Computed values

When trirutile V2WO6 is calculated with G0W0@HSE06, the smallest direct QP gap between same-spin bands from one-shot GW on HSE06 is 2.25 eV, the exchange splitting of the conduction band minimum from G0W0 on top of HSE06 is 0.00 eV, the G0W0 quasiparticle band gap with an HSE06 starting point is 2.22 eV and the VBM spin splitting (G0W0, HSE06 starting point) is 0.00 eV.